Computed values

[r²SCAN] TaNb3C4 [Cmmm]: g(EF) = 0.33 per eV per atom